Calculated properties

[r²SCAN shifted to the HSE06 gap] tetragonal Cu2TbNdO2Te2 [P4mm] (remark: 4f levels left out): calculated excess of the optical onset over the energy gap = 0.63 eV, photon energy at which the direct absorption coefficient reaches 10 μm⁻¹ = 3.14 eV, optical absorption coefficient for vertical transitions at a wavelength of 589 nm = 0.00 per μm, theoretical maximum power conversion efficiency of a 0.5 μm thick solar cell from direct absorption = 7.1 %
[r²SCAN+U shifted to the HSE06 gap] monoclinic CrAl2O5 [C2/c]: calculated excess of the optical onset over the energy gap = 0.10 eV, photon energy at which the direct absorption coefficient reaches 10 μm⁻¹ = 2.40 eV, optical absorption coefficient for vertical transitions at a wavelength of 589 nm = 0.00 per μm, theoretical maximum power conversion efficiency of a 0.5 μm thick solar cell from direct absorption = 17.0 %
[r²SCAN shifted to the HSE06 gap] monoclinic IrCoNb2Ge2 [Pm]: calculated excess of the optical onset over the energy gap = 0.51 eV, photon energy at which the direct absorption coefficient reaches 10 μm⁻¹ = 2.29 eV, optical absorption coefficient for vertical transitions at a wavelength of 589 nm = 3.0 per μm, theoretical maximum power conversion efficiency of a 0.5 μm thick solar cell from direct absorption = 19.0 %
[r²SCAN+rVV10 shifted to the HSE06 gap] BiSCl [Pnma]: calculated excess of the optical onset over the energy gap = 0.23 eV, photon energy at which the direct absorption coefficient reaches 10 μm⁻¹ = 3.24 eV, optical absorption coefficient for vertical transitions at a wavelength of 589 nm = 0.00 per μm, theoretical maximum power conversion efficiency of a 0.5 μm thick solar cell from direct absorption = 7.2 %
[r²SCAN+U shifted to the HSE06 gap] monoclinic AlMn3Li2O8 [C2/m]: calculated excess of the optical onset over the energy gap = 0.40 eV, photon energy at which the direct absorption coefficient reaches 10 μm⁻¹ = 4.34 eV, optical absorption coefficient for vertical transitions at a wavelength of 589 nm = 0.00 per μm, theoretical maximum power conversion efficiency of a 0.5 μm thick solar cell from direct absorption = 7.1 %
[r²SCAN+rVV10 shifted to the HSE06 gap] LiYI3 [P21/m]: calculated excess of the optical onset over the energy gap = 0.15 eV, photon energy at which the direct absorption coefficient reaches 10 μm⁻¹ = 1.07 eV, optical absorption coefficient for vertical transitions at a wavelength of 589 nm = 4.3 per μm, theoretical maximum power conversion efficiency of a 0.5 μm thick solar cell from direct absorption = 25.4 %
[r²SCAN+rVV10 shifted to the HSE06 gap] rhombohedral Sc7CoBr12 [R-3]: calculated excess of the optical onset over the energy gap = 0.04 eV, photon energy at which the direct absorption coefficient reaches 10 μm⁻¹ = 0.86 eV, optical absorption coefficient for vertical transitions at a wavelength of 589 nm = 18 per μm, theoretical maximum power conversion efficiency of a 0.5 μm thick solar cell from direct absorption = 14.7 %
[r²SCAN+rVV10 shifted to the HSE06 gap] orthorhombic CuBi2AgSe4 [Pmn21]: calculated excess of the optical onset over the energy gap = 0.27 eV, photon energy at which the direct absorption coefficient reaches 10 μm⁻¹ = 1.57 eV, optical absorption coefficient for vertical transitions at a wavelength of 589 nm = 27 per μm, theoretical maximum power conversion efficiency of a 0.5 μm thick solar cell from direct absorption = 23.8 %
[r²SCAN+rVV10 shifted to the HSE06 gap] rhombohedral InYTeSe [R3m]: calculated excess of the optical onset over the energy gap = 1.60 eV, photon energy at which the direct absorption coefficient reaches 10 μm⁻¹ = 2.48 eV, optical absorption coefficient for vertical transitions at a wavelength of 589 nm = 0.056 per μm, theoretical maximum power conversion efficiency of a 0.5 μm thick solar cell from direct absorption = 4.0 %
[r²SCAN+rVV10 shifted to the HSE06 gap] La3N2Br3 [Cmcm]: calculated excess of the optical onset over the energy gap = 0.46 eV, photon energy at which the direct absorption coefficient reaches 10 μm⁻¹ = 3.91 eV, optical absorption coefficient for vertical transitions at a wavelength of 589 nm = 0.00 per μm, theoretical maximum power conversion efficiency of a 0.5 μm thick solar cell from direct absorption = 6.6 %
[r²SCAN+rVV10 shifted to the HSE06 gap] K3NaTe4 [Immm]: calculated excess of the optical onset over the energy gap = 2.21 eV, photon energy at which the direct absorption coefficient reaches 10 μm⁻¹ = 3.13 eV, optical absorption coefficient for vertical transitions at a wavelength of 589 nm = 0.31 per μm, theoretical maximum power conversion efficiency of a 0.5 μm thick solar cell from direct absorption = 3.1 %
[r²SCAN+rVV10 shifted to the HSE06 gap] triclinic Pb2K3Cl8 [P-1]: calculated excess of the optical onset over the energy gap = 0.10 eV, optical absorption coefficient for vertical transitions at a wavelength of 589 nm = 0.45 per μm, theoretical maximum power conversion efficiency of a 0.5 μm thick solar cell from direct absorption = 10.9 %
[r²SCAN shifted to the HSE06 gap] hexagonal RhCuO2 [P63/mmc]: calculated excess of the optical onset over the energy gap = 0.75 eV, photon energy at which the direct absorption coefficient reaches 10 μm⁻¹ = 3.13 eV, optical absorption coefficient for vertical transitions at a wavelength of 589 nm = 0.00 per μm, theoretical maximum power conversion efficiency of a 0.5 μm thick solar cell from direct absorption = 3.2 %
[r²SCAN shifted to the HSE06 gap] monoclinic Sm2SiO4Te (remark: 4f levels left out): calculated excess of the optical onset over the energy gap = 0.72 eV, photon energy at which the direct absorption coefficient reaches 10 μm⁻¹ = 3.47 eV, optical absorption coefficient for vertical transitions at a wavelength of 589 nm = 0.00 per μm, theoretical maximum power conversion efficiency of a 0.5 μm thick solar cell from direct absorption = 2.4 %
[r²SCAN shifted to the HSE06 gap] orthorhombic HfInCuSe4 [Imma]: calculated excess of the optical onset over the energy gap = 0.03 eV, photon energy at which the direct absorption coefficient reaches 10 μm⁻¹ = 1.88 eV, optical absorption coefficient for vertical transitions at a wavelength of 589 nm = 13 per μm, theoretical maximum power conversion efficiency of a 0.5 μm thick solar cell from direct absorption = 27.4 %
[r²SCAN+U shifted to the HSE06 gap] FeO [C2/m]: calculated excess of the optical onset over the energy gap = 1.04 eV, photon energy at which the direct absorption coefficient reaches 10 μm⁻¹ = 4.30 eV, optical absorption coefficient for vertical transitions at a wavelength of 589 nm = 0.00 per μm, theoretical maximum power conversion efficiency of a 0.5 μm thick solar cell from direct absorption = 1.9 %